DFT results

crystal; symmetry; system; theory; remark; result
trigonal TlPt₂Se₃; P-3m1; bromine-for-selenium substitution, in the growth limit that most favours this defect; r²SCAN with HSE06 band edges; further charges may be stable; "ΔE_f(q = +1) with the Fermi energy at the VBM 0.80 eV; ΔE_f(q = 0) with the Fermi energy at the VBM 1.39 eV"
rhombohedral TlErS₂(0001); R-3m; top layer a half layer of Tl, then S, from the bulk band edges; r²SCAN+rVV10; 4f levels left out; CBM depth below vacuum 2.40 eV
orthorhombic KBaBiUO₇; Imma; temperature: 900, bands: hse06, carriers: electrons, doping: 19; r²SCAN's bands fitted to HSE06's (without spin-orbit coupling); -; input band gap at the HSE06 level 2.74 eV
trigonal K₄MnMo₄O₁₅; P-3; -; r²SCAN+U; -; "occupation n_2p per O atom 4.8; barycentre of the filled part of the O 2p band referenced to the valence band edge E_v -2.92 eV"
rhombohedral HfHSeI; R3m; -; r²SCAN+rVV10; -; formation enthalpy -1.07 eV per atom
cubic TaRuCoGa; P-43m; -; MACE-MPA-0 (machine-learned potential); -; cell volume per atom 14.0 Å³/atom
tetragonal SrCu₁₁; I4₁/amd; -; r2SCAN; -; "imaginary part of the interband dielectric function at 0.5 eV 153; imaginary part of the interband dielectric function at 0.75 eV 59; imaginary part of the interband dielectric function at 1 eV 34; imaginary part of the interband dielectric function at 1.25 eV 21; imaginary part of the interband dielectric function at 1.5 eV 12; imaginary part of the interband dielectric function at 2 eV 9.7"
YPdSn; Pnma; -; r2SCAN; -; "modulus of rigidity 42.4 GPa; modulus of elasticity 112 GPa; Poisson's ratio σ 0.31; calculated density 7.88 g/cm^3; K 98.8 GPa; universal elastic anisotropy (A_U) 0.29"
trigonal Pb₂SiGeC₂; P3m1; -; rev-vdW-DF2; doubtful: it includes the strain energy of another functional's geometry; formation enthalpy 0.77 eV per atom
tetragonal Cs₂PdI₂Br₄; I4/mmm; electron carriers; r²SCAN with spin–orbit coupling; The undoped crystal's own electrons and holes change the coefficient by 10 μV/K or more up to 10¹⁸ per cm³ at 600 K and up to 10¹⁹ at 900 K, and the second set's often at heavier doping and lower temperature too. Those values hang on the gap, and on giving electrons and holes the same relaxation time. r2SCAN usually makes a gap too narrow. HSE06 gives these bands a gap of 1.02 eV; "highest power factor normalised by the relaxation time at 300 K 15 ×10¹⁰ W/(m K² s); highest power factor normalised by the relaxation time at 600 K 42 ×10¹⁰ W/(m K² s); highest power factor normalised by the relaxation time at 900 K 63 ×10¹⁰ W/(m K² s)"
cubic Tl₃VSe₄; I-43m; -; r2SCAN; -; "direction-averaged optical dielectric constant 8.126; static refractive index n(0) averaged over directions 2.851; linear birefringence (e-ray index minus o-ray index) 0.000"
amorphous Hf₀.₅₆La₀.₂₃Al₀.₂₁Ox; -; -; r²SCAN+rVV10; a learned potential made the glass; "average Born dynamical charge of aluminum 2.86 e; average Born dynamical charge of hafnium 4.84 e; average Born dynamical charge of lanthanum 4.20 e; average Born dynamical charge of oxygen -2.40 e"
monoclinic Ba₂SrAl₂As₄(010); C2/m; 8.3 Å slab; GAM; doubtful: it includes the strain energy of another functional's geometry; γ_surf 0.64 J/m²
Rh2FeAl; P4/mmm; -; r2SCAN; -; total magnetic moment per atom 1.12 μ_B/atom
Sb₀.₂₀₈Bi₁.₇₉₂S₃; Pnma; random solid solution; r²SCAN+rVV10; -; formation enthalpy -0.44 eV per atom
tetragonal RhVO₄; P4₃; -; r2SCAN; -; bulk modulus K 154 GPa
tetragonal SrPtAs; I4₁md; -; WC; doubtful: it includes the strain energy of another functional's geometry; energy relative to the P63/mmc phase -16.10 meV/atom
LiHf2Ta3P6; P63/mcm; -; r2SCAN; -; cell volume per atom 16.6 Å³/atom
triclinic CsGaSBr₂(1-10); P-1; -; r2SCAN; -; γ_surf 0.07 J/m²
monoclinic MgAgInTe₃; Cm; -; LDA; doubtful: the gap is so narrow that the bands may be crossed or inverted; computed direct band gap 0.151 eV
Pd3Ni3Ge2Si; P31m; neutral N interstitial, 27-atom cell; r²SCAN+rVV10; -; electronic DOS in a window of about ±0.4 eV centered on the Fermi energy 0.312 states/eV per atom
Cu2MgS2; P-3m1; -; r2SCAN; -; "mean Cu Bader volume 12.2 Å3; mean Mg Bader volume 5.7 Å3; mean S Bader volume 23.5 Å3"
CaCu2F8; I422; -; r²SCAN with spin–orbit coupling; "The undoped crystal's own electrons and holes change the coefficient by 10 μV/K or more up to 10¹⁸ per cm³ at 900 K, and the second set's often at heavier doping and lower temperature too. Those values hang on the gap, and on giving electrons and holes the same relaxation time. r2SCAN usually makes a gap too narrow. HSE06 gives these bands a gap of 3.84 eV; The holes are so heavy that they may hop rather than move in bands, which the calculation assumes"; "undoped electrical conductivity over relaxation time along the a axis at 900 K 0.00024 ×10¹⁸ per Ω m s; undoped electrical conductivity over relaxation time along the c axis at 900 K 0.00034 ×10¹⁸ per Ω m s"
In4SeS3; Pmn21; holes; HSE06 with spin–orbit coupling; -; "highest power factor normalised by the relaxation time at 300 K 15 ×10¹⁰ W/(m K² s); highest power factor normalised by the relaxation time at 600 K 24 ×10¹⁰ W/(m K² s); highest power factor normalised by the relaxation time at 900 K 25 ×10¹⁰ W/(m K² s)"
orthorhombic Sc₂NbB₅; Cmcm; -; r2SCAN; -; formation enthalpy -0.88 eV per atom
orthorhombic Ag₂MgCr₂O₈; Amm2; -; HSE06; -; "computed minimum direct band gap 2.49 eV; computed energy gap including spin-orbit interaction 2.42 eV"
monoclinic Lu₄B₃C₄; P2/m; nitrogen-for-carbon substitution (site 2 of 2), on 1 of 16 sublattice sites; HSE06; doubtful: the cells may differ in a second way, such as a distortion that only some of them made, so their differences needn't come from the stated change; electronic DOS in a window of about ±0.4 eV centered on the Fermi energy 0.147 states/eV per atom
monoclinic La₆SbAs₃Se₂; C2/m; -; r²SCAN+rVV10; -; "mean Bader charge on lanthanum atoms 1.63 e; mean Bader charge on antimony atoms -1.64 e; mean Bader charge on arsenic atoms -1.76 e; mean Bader charge on selenium atoms -1.42 e"
InNbO4; C2/m; F on O's site, site 4i at 0.13 0 0.99; r²SCAN with HSE06 band edges; further charges may be stable; ε(0/+) − E_v 3.98 eV
orthorhombic KAs; P2₁2₁2₁; -; r²SCAN and r²SCAN+rVV10; signs depend on the cell's orientation; "electro-optic coefficient r41 2.62 pm/V; electro-optic coefficient r52 1.60 pm/V; electro-optic coefficient r63 1.25 pm/V"
wurtzite GaN; -; germanium interstitial migration, q=+2; r2SCAN; this method missed its lab check; E_mig (within the (0 0 1) plane) 0.75 eV
triclinic CsWMoO₆F; P1; -; r²SCAN+rVV10; -; total magnetic moment per atom 0.00 μ_B/atom